Calculated properties

crystal  space group  theory  remark  net moment per formula unit [μB]
orthorhombic Rb2NaAu2  Immm  DFT (r2SCAN)  -  0.00
Bi15SbO24  P1  r²SCANh  -  0.00
monoclinic YBi2Se4Cl  C2/m  r²SCAN+rVV10  -  0.00
cubic PbThO3  Pm-3m  DFT (r2SCAN)  -  0.00
triclinic CrCo3Te4Br4  P1  rVV10  another spin order may be lower  3.0
tetragonal K2NpO4  I4/mmm  DFT (r2SCAN)  -  0.00
Ru11ReO47Br  P1  optB86b-vdW  -  0.00
Mg3ScN3  P63/mmc  DFT (r2SCAN)  -  0.00